tetragonal Ba1 Te3 in P-421m, #113, (100) slab / band alignment in G0W0 (on r²SCAN's bands) / surface ionisation potential of the most stable crystal face from one-shot GW 6.11 eV / G0W0 electron affinity of the most stable surface 4.46 eV